orthorhombic Ag2GeO3(001) on a rhombohedral MgCO3(10-14) substrate
functional: r2SCAN+rVV10 with HSE06 band edges
valence band offset of Ag2GeO3 with respect to MgCO3: 1.99 eV
conduction band offset of Ag2GeO3 with respect to MgCO3: -3.92 eV

Na2TmReN4 in Pmn21
functional: HSE06
remark: 4f levels left out
calculated direct gap E_g^dir: 3.74 eV
calculated E_g (with SOC): 3.62 eV
calculated minimum direct band gap with spin-orbit coupling: 3.67 eV

DyCoO3 in Pnma, at 300 K
functional: r2SCAN+U
frequency at 50% cumulative lattice thermal conductivity for 100 nm grains: 87 cm⁻¹
frequency at 90% cumulative lattice thermal conductivity for 100 nm grains: 301 cm⁻¹

OF2 in Aea2
functional: the Bethe-Salpeter equation for an X-ray absorption spectrum (on r2SCAN's bands)
σ_abs at the first F K-edge XAS peak (BSE): 5.36 Mb